Crystal & Symmetry & System & Method & Remark & Result \\
\hline
Ba$_{3}$CrZr$_{2}$O$_{9}$ & C2/m & - & r2SCAN+U & - & calculated smallest direct band-gap energy E$_{g}$,dir 0.66 eV \\
NbMn$_{4}$In & F$\bar{4}$3m & - & r²SCAN & - & Bader volume averaged over Nb sites 16.5 Å3; Bader volume averaged over Mn sites 13.5 Å3; Bader volume averaged over In sites 18.3 Å3 \\
CsBePuS$_{3}$ & P2$_{1}$/m & - & r2SCAN+rVV10 & - & electron effective mass m$_{n}$* (density of states) 14 m₀; electron effective density of states (Nc) at 300 K 1.3e+21 per cm³; energy separation to the next conduction band of the same spin 0.00 eV; separation between the spin-up and spin-down conduction band minima 1.04 eV; effective hole mass 5.8 m₀; m*$_{DOS}$,h 6.5 m₀ \\
substitutional W on the Mo site at the MoSi$_{2}$(110)/Si(001) interface & - & 1.12 x 10^14 cm^-2 & r²SCAN & an idealized interface; this method failed its lab check & E$_{rel}$ of an interstitial in bulk Si vs. the main interface site 4.27 eV; solute energy relative to the main interface site (substituted for Mo, second atomic layer on the MoSi$_{2}$ side) 0.00 eV; dopant energy on the Mo sublattice deep inside MoSi$_{2}$, relative to the primary interface site 0.03 eV \\
Cs3In2Sb3 & Cmcm & - & r2SCAN+rVV10 & - & 5p-projected electron count per Cs site in the occupied bands 5.9; centroid of the occupied Cs 5p PDOS (E$_{VBM}$ = 0) -9.87 eV; 5s-projected electron count per In site in the occupied bands 1.2; centroid of the occupied In 5s PDOS (E$_{VBM}$ = 0) -5.79 eV; 5p-projected electron count per In site in the occupied bands 1.9; 5s-projected electron count per Sb site in the occupied bands 1.6 \\
Li8Ta2O9 & P-1 & F on O's site, site 2i at 0.02 0.35 0.86 & r2SCAN with HSE06 band edges & further charges may be stable & (+/0) donor level above the valence band 4.58 eV; (+/0) donor level below the conduction band 0.99 eV \\
Sc$_{6}$Ru$_{3}$Pd$_{2}$ & Immm & - & HSE & - & Debye temperature Θ$_{D}$ from the average sound velocity 331.4 K \\
Mg6ZrO8 & Fm-3m & Zr on Mg's site & r2SCAN with HSE06 band edges & The perfect crystal gains by a distortion that a defect or a carrier set off in another calculation, so it is probably unstable at 0 K, and these numbers are for the undistorted form & unpaired electron count at charge +2 0.00; unpaired electron count at charge +1 1; unpaired electron count at charge -1 1; unpaired electron count at charge -2 0.00 \\